Computed values

| compound | symmetry | method | result |
|---|---|---|---|
| BeSiAsP | Cc | r2SCAN meta-GGA | density ρ 3.34 g/cc; formation energy with respect to competing phases 4 meV per atom; cohesive energy per atom 4.05 eV atom⁻¹ |
| CaAg₃O(PO₄)₃ | #11 | r2SCAN meta-GGA | elastic constant C44 23.9 GPa; elastic constant C55 16.8 GPa; elastic constant C66 19.8 GPa; elastic constant C15 6.9 GPa; elastic constant C25 -5.9 GPa; elastic constant C35 0.7 GPa |